{"formula": "As2 Hg1", "sg": "P-3m1", "xc": "r2SCAN+rVV10", "vibrational entropy (50 K) [J/(mol K)]": 52.8, "vibrational entropy (100 K) [J/(mol K)]": 86.4, "vibrational entropy (200 K) [J/(mol K)]": 130.2, "vibrational entropy (298 K) [J/(mol K)]": 158.4, "vibrational entropy (600 K) [J/(mol K)]": 209.4, "vibrational entropy (1000 K) [J/(mol K)]": 247.5}